Calculated properties

trirutile-type magnesium ditantalate, Au-on-Ta substitution (AuTa), 1 of 8 replaced; GGA-PBEsol (remark: doubtful); ⟨dNN⟩ (dopant site, 6-fold coordination) 2.000 Å